DFT results

SevenNet-l3i5 (machine-learned potential) gives FeCoAl2 (P4/mmm) a unit cell volume (4 atoms) of 47.07 Å³.
GGA-PBEsol gives Mg4AlNbO8 (magnesium aluminum niobium oxide) (F-43m, no. 216) a conventional cell volume (56 atoms) of 585.2 Å³.